Simulation summary

Task: estimate the r2SCAN+U result for Li8Ti4O11 (space group P1, No. 1).
Answer: energy above hull (E_hull) 40 meV per atom and crystallographic density D_x 3.30 g/cm^3

Task: estimate the r2SCAN result for D8m pentatungsten trisilicide.
Answer: % change in a per 1% change in cell volume 0.30 and axial strain ε_c (%) at a volume strain of 1% 0.40

Q: What does r2SCAN+SOC give for electrons in the conduction band of ordered Mg0.5Cd0.5S (space group Cm, No. 8)?
A: The 900 K Seebeck coefficient when doped to 1e+18 carriers per cubic centimeter is -457 uV/K, the 900 K Seebeck coefficient when doped to 1e+19 carriers per cubic centimeter is -263 uV/K and the 900 K Seebeck coefficient when doped to 1e+20 carriers per cubic centimeter is -102 uV/K.

Q: What does r2SCAN+rVV10 with HSE06 band edges give for W(110) on polar orthorhombic hafnia-type HfO2(210)?
A: The n-type Schottky barrier height is 2.21 eV.

Q: What does AFQMC give for K2SCl4 (space group I4/mmm, No. 139)?
A: The atomisation energy per atom is 2.751 eV per atom.

Q: What does r2SCAN+rVV10 give for BaAu4Bi4 (space group P42/nmc, No. 137)?
A: The hyperbolic bandwidth is 0.00 eV and the mean imaginary part of the interband dielectric function from 800 to 2500 nm is 37.

Task: estimate the r2SCAN+rVV10 result for YAlSe3 (space group Cm, No. 8).
Answer: energy above hull (E_hull) 34 meV per atom, atomisation energy per atom 4.80 eV per atom and crystallographic density D_x 4.48 g/cm^3

Q: What does r2SCAN give for Ba2PtF6 (space group Cmce)?
A: The 11 component of the elastic stiffness tensor in Voigt notation is 88.7 GPa, the 12 component of the elastic stiffness tensor in Voigt notation is 49.6 GPa, the 13 component of the elastic stiffness tensor in Voigt notation is 49.4 GPa, the 22 component of the elastic stiffness tensor in Voigt notation is 73.5 GPa, the 23 component of the elastic stiffness tensor in Voigt notation is 56.3 GPa and the 33 component of the elastic stiffness tensor in Voigt notation is 73.7 GPa.

Task: estimate the PBEsol result for NbPt (space group Amm2, No. 38).
Answer: formation energy -0.51 eV per atom

Q: What does mBEEF give for SbGa2NAs2 (space group Imm2, No. 44)?
A: The density of states within about 0.2 eV of the Fermi energy is 0.293 states/eV per atom.

Q: What does r2SCAN give for TiTa4Nb (space group P-3m1, No. 164)?
A: The magnetization M is 0.12 μB/atom.

Task: estimate the r2SCAN result for NaBa4Bi3O12 (space group Im-3m, No. 229).
Answer: main component V_zz of the EFG tensor at Na 0.00 ×10²¹ V/m², main component V_zz of the EFG tensor at Ba -1.55 ×10²¹ V/m², barium electric field gradient (EFG) asymmetry parameter 0.00, magnitude of C_Q(Ba) 8.86 MHz, highest pure quadrupole resonance frequency of barium 4.43 MHz and main component V_zz of the EFG tensor at Bi -56.4 ×10²¹ V/m²

Task: estimate the r2SCAN+U result for Ca4LaV3O13 (011) (space group P21/m, No. 11) (on: anion).
Answer: energy of adsorption E_ad of H bound to an anion -0.41 eV

Q: What does SevenNet-l3i5 (machine-learned potential) give for NiBiTe (space group P3m1, No. 156)?
A: The cell volume per atom is 24.4 Å³/atom.

Task: estimate the PBEsol result for Pb6Sn4S6TeSe3 (space group Cm).
Answer: average nearest-neighbor distance around Se (CN = 6) 3.015 Å and average nearest-neighbor distance around Te (CN = 6) 3.115 Å

Q: What does r2SCAN+rVV10 give for LaCeI4 (space group P2/m, No. 10)?
A: The Ce spin moment magnitude (with SOC) is 1.30 μB.

Q: What does r2SCAN give for D022 VAl3 (space group I4/mmm)?
A: The average linear thermal expansion coefficient at 1000 K is 10.9 10⁻⁶/K and the average linear thermal expansion coefficient at 1300 K is 11.0 10⁻⁶/K.

Task: estimate the HSE06 result for V6NiP (space group P3, No. 143).
Answer: density of states within about 0.4 eV of the Fermi energy 0.721 states/eV per atom

Q: What does r2SCAN+rVV10 give for Sr2Ca2As2O (space group I4/mmm, No. 139) (temp. 300 K)?
A: The 3rd-order/2nd-order force ratio in percent for thermal displacements with classical statistics is 15, the four-phonon percentage of the total scattering rate of heat-carrying phonons is 12 and the percentage contribution of tunneling to thermal conductivity is 3.

Q: What does r2SCAN give for YNbF6 (space group P3, No. 143)?
A: The calculated band-gap energy is 0.00 eV.

Q: What does r2SCAN+rVV10 give for Ni2Se3 (11-22) (space group P-31c, No. 163)?
A: The specific surface energy is 0.74 J/m^2.

Task: estimate the r2SCAN result for Ta3NbGe2C2 (space group P3m1).
Answer: ρ × λ (worst axis) 16.0 ×10⁻¹⁶ Ω m²

Q: What does PBEsol give for the (110) surface of TaFe (space group Pm-3m) (4.3 Å film)?
A: The calculated band-gap energy is 0.00 eV.

Q: What does HSE06 give for Na5CmO4 (space group Immm)?
A: The calculated band-gap energy is 2.64 eV.

Q: What does r2SCAN give for AgHgPS4 (space group Pc)?
A: The k²_max (thickness-shear mode) is 6.9 %, the maximum e_31,f is 0.52 C/m2 and the maximum thin-film energy harvesting figure of merit is 2.3 GPa.

Q: What does GAM give for CoAg5Al (space group I4mm, No. 107)?
A: The density of states within about 0.2 eV of the Fermi energy is 0.625 states/eV per atom, the spin polarisation in the vicinity of the Fermi level is -56.60 % and the maximum local spin moment is 1.928 μB.

Task: estimate the r2SCAN result for Nb2FeAl3 (space group P63/mmc, No. 194).
Answer: G-modulus 110 GPa, modulus of elasticity in tension 268 GPa, ν 0.22, crystallographic density D_x 5.91 g/cm^3, bulk modulus −V(∂P/∂V) 158 GPa and universal anisotropic index 0.00

Task: estimate the HSE06 result for the H interstitial in rhombohedral lanthanum oxyfluoride.
Answer: (+1/−1) CTL above the VBM 3.43 eV and (+1/−1) CTL below the CBM 2.42 eV

Q: What does PBEsol give for ScGa2Al2 (space group I4/mmm, No. 139)?
A: The formation energy is -0.26 eV per atom.

Task: estimate the r2SCAN with HSE06 band edges result for O incorporated on the F sublattice in CsAu2F7 (space group C2/c, No. 15) (4e site at (0, 0.68, 0.25), most favorable growth conditions for the defect) (remark: further charges may be stable).
Answer: formation energy at the VBM for charge state 0 1.36 eV and formation energy at the VBM for charge state -1 4.28 eV

Task: estimate the r2SCAN+rVV10 result for TiSe5 (space group Cmcm, No. 63) (temp. 600 K) (remark: metallic, and in good metals electrons carry most of the heat; the lattice part leaves out scattering by electrons, so may be too high).
Answer: grain-interior phonon thermal conductivity parallel to a at 100 nm grain size 3.1 W/(m·K), phonon thermal conductivity in the b direction inside one 100 nm grain 0.32 W/(m·K) and lattice thermal conductivity along the c axis within a single 100 nm grain 1.3 W/(m·K)

Q: What does r2SCAN+rVV10 give for Sm6US12 (space group R-3, No. 148) (remark: 4f levels left out)?
A: The energy above hull (E_hull) is 75 meV per atom and the crystallographic density D_x is 5.30 g/cm^3.